Y2Rh5Sb2 [P4/mmm] | DFT (r2SCAN) | states at the Fermi level: 0.70 per eV per atom
Pd15Sn4Te [P4/mmm] | DFT (r2SCAN) | states at the Fermi level: 0.25 per eV per atom
Ba₂Cu₂Ga [Immm] | DFT (r2SCAN) | states at the Fermi level: 0.78 per eV per atom
Mn₂CoNi₂PtAl₂ [P-4m2] | DFT (r2SCAN) | states at the Fermi level: 0.26 per eV per atom
Sc2Ni2Zn [P4/mbm] | DFT (r2SCAN) | states at the Fermi level: 0.81 per eV per atom
ordered NiGa₀.₇₅Al₀.₂₅ [R3] | DFT (r2SCAN) | states at the Fermi level: 0.32 per eV per atom
Y₆Mg₂₃Te [Fm-3m] | DFT (r2SCAN) | states at the Fermi level: 0.60 per eV per atom
Ag₂Mn₃S₆ [C2/m] | DFT (r2SCAN) | states at the Fermi level: 0.15 per eV per atom